Computed values

Formula	Symmetry	Theory	Result
V4C3	Cmmm	revTPSS	unit cell volume (Z = 2) 137.1 Å³
Y6MoSb2	P-62m	GGA-PBEsol	volume of the conventional unit cell (9 atoms) 240.5 Å³
FePd₅Si₃	Amm2	r²SCAN	unit cell volume (Z = 2) 248.4 Å³
Pt₅GeP	P4/mmm	MACE-MPA-0 (machine-learned potential)	unit-cell volume (Z = 1) 109.1 Å³; volume per atom 15.58 Å³
TiNb₂	Cmcm	SevenNet-l3i5 (machine-learned potential)	unit cell volume 213.7 Å³; number of atoms in the cell 12
ordered InAs₀.₅Sb₀.₅	P4̄m2	SCAN	volume of the unit cell 125.4 Å³; number of atoms in the cell 4
A15 Nb3Sn	Pm-3n	rev-vdW-DF2	unit cell volume (Z = 2) 147.9 Å³; volume per atom 18.49 Å³
Sm₃Fe₅O₁₂ garnet	-	r2SCAN+U	volume of the unit cell 1971 Å³; number of formula units Z 8